Simulation summary

calcium tin fluoride CaSn₂F₆ (space group #15); r2SCAN; root-mean-square displacement of calcium atoms along a at 298 K 0.113 angstrom; u_rms(Ca) along b at 298 K 0.129 angstrom; root mean square atomic displacement (Ca, ∥ c, 298 K) 0.121 angstrom; root-mean-square displacement of tin atoms along a at 298 K 0.117 angstrom; u_rms(Sn) along b at 298 K 0.132 angstrom; root mean square atomic displacement (Sn, ∥ c, 298 K) 0.132 angstrom
rubidium copper trifluoride (space group #140); r2SCAN; root mean square atomic displacement (Rb, ∥ c, 298 K) 0.106 angstrom; √⟨u_⊥c²⟩ of Rb at 298 K 0.114 angstrom; root mean square atomic displacement (Cu, ∥ c, 298 K) 0.074 angstrom; √⟨u_⊥c²⟩ of Cu at 298 K 0.100 angstrom; root mean square atomic displacement (F, ∥ c, 298 K) 0.108 angstrom; √⟨u_⊥c²⟩ of F at 298 K 0.122 angstrom
Rb2Cd(CO3)2 (space group R-3m); r2SCAN; root mean square atomic displacement (O, ∥ c, 298 K) 0.176 angstrom; √⟨u_⊥c²⟩ of O at 298 K 0.121 angstrom
lanthanum zinc germanide La₂Zn₆Ge₃ (space group #189); r2SCAN; root mean square atomic displacement (La, ∥ c, 298 K) 0.074 angstrom; √⟨u_⊥c²⟩ of La at 298 K 0.077 angstrom; root mean square atomic displacement (Zn, ∥ c, 298 K) 0.123 angstrom; √⟨u_⊥c²⟩ of Zn at 298 K 0.103 angstrom; root mean square atomic displacement (Ge, ∥ c, 298 K) 0.078 angstrom; √⟨u_⊥c²⟩ of Ge at 298 K 0.082 angstrom
brownmillerite (tetracalcium aluminoferrite); r²SCAN+U; root-mean-square displacement of aluminum atoms along a at 298 K 0.060 angstrom; u_rms(Al) along b at 298 K 0.065 angstrom; root mean square atomic displacement (Al, ∥ c, 298 K) 0.067 angstrom; root-mean-square displacement of oxygen atoms along a at 298 K 0.084 angstrom; u_rms(O) along b at 298 K 0.080 angstrom; root mean square atomic displacement (O, ∥ c, 298 K) 0.093 angstrom